1. ScRu2Al [P4/mmm]: r2SCAN R(450 nm) 39 %, R(550 nm) 28 %, R(633 nm) 45 %, R(650 nm) 49 %
2. orthorhombic NdPdGe2 [Cmcm]: r2SCAN R(450 nm) 49 %, R(550 nm) 52 %, R(633 nm) 53 %, R(650 nm) 53 %
3. cubic TiCo2Zn [Fm-3m]: r2SCAN R(450 nm) 54 %, R(550 nm) 50 %, R(633 nm) 51 %, R(650 nm) 51 %
4. tetragonal CeCo2P2 [I4/mmm]: r2SCAN R(450 nm) 45 %, R(550 nm) 56 %, R(633 nm) 55 %, R(650 nm) 54 %
5. monoclinic Ag5SnSe5 [C2/m]: r2SCAN R(450 nm) 32 %, R(550 nm) 31 %, R(633 nm) 29 %, R(650 nm) 28 %
6. orthorhombic TiTa5Mn6 [Cmmm]: r2SCAN R(450 nm) 61 %, R(550 nm) 59 %, R(633 nm) 58 %, R(650 nm) 57 %
7. Ti2Mn3Al [P63/mmc]: r2SCAN R(450 nm) 53 %, R(550 nm) 56 %, R(633 nm) 59 %, R(650 nm) 59 %
8. hexagonal TiRhIr [P63/mmc]: r2SCAN R(450 nm) 61 %, R(550 nm) 60 %, R(633 nm) 59 %, R(650 nm) 59 %
9. orthorhombic In2SnBi [Pmmn]: r²SCAN+rVV10 R(450 nm) 82 %, R(550 nm) 80 %, R(633 nm) 80 %, R(650 nm) 80 %
10. cubic ZrNiCu4 [F-43m]: r2SCAN R(450 nm) 55 %, R(550 nm) 60 %, R(633 nm) 66 %, R(650 nm) 65 %
11. hexagonal NdGa2 [P6/mmm]: r2SCAN R(450 nm) 44 %, R(550 nm) 48 %, R(633 nm) 36 %, R(650 nm) 36 %
12. cubic Hf4Ir7Ga6 [Im-3m]: r2SCAN R(450 nm) 57 %, R(550 nm) 54 %, R(633 nm) 52 %, R(650 nm) 50 %
13. cubic HfNiIrGa [F-43m]: r2SCAN R(450 nm) 42 %, R(550 nm) 39 %, R(633 nm) 44 %, R(650 nm) 44 %
14. Y3Zn2 [P4/mbm]: r2SCAN R(450 nm) 41 %, R(550 nm) 54 %, R(633 nm) 61 %, R(650 nm) 63 %
15. Ag6Au5Sb [Immm]: r2SCAN R(450 nm) 66 %, R(550 nm) 75 %, R(633 nm) 77 %, R(650 nm) 77 %
16. tetragonal Rh3Sn [I4/mmm]: r2SCAN R(450 nm) 63 %, R(550 nm) 66 %, R(633 nm) 66 %, R(650 nm) 66 %
17. trigonal YbGa2H2 [P-3m1]: r2SCAN R(450 nm) 44 %, R(550 nm) 43 %, R(633 nm) 42 %, R(650 nm) 41 %
18. monoclinic VRh6Ir2 [C2/m]: r2SCAN R(450 nm) 74 %, R(550 nm) 75 %, R(633 nm) 75 %, R(650 nm) 76 %
19. PdPtAgAl [P4mm]: r2SCAN R(450 nm) 53 %, R(550 nm) 58 %, R(633 nm) 68 %, R(650 nm) 68 %
20. PdAg5Au6 [C2/m]: r2SCAN R(450 nm) 47 %, R(550 nm) 67 %, R(633 nm) 77 %, R(650 nm) 79 %
21. monoclinic Cu2SnS3: r2SCAN R(450 nm) 27 %, R(550 nm) 24 %, R(633 nm) 28 %, R(650 nm) 28 %
22. cubic LaScMg4 [F-43m]: r2SCAN R(450 nm) 61 %, R(550 nm) 60 %, R(633 nm) 58 %, R(650 nm) 57 %
23. monoclinic V6WMn2 [C2/m]: r2SCAN R(450 nm) 58 %, R(550 nm) 61 %, R(633 nm) 60 %, R(650 nm) 61 %
24. trigonal La3NiAl2O9 [P-3m1]: r²SCAN+U R(450 nm) 12 %, R(550 nm) 9 %, R(633 nm) 10 %, R(650 nm) 9 %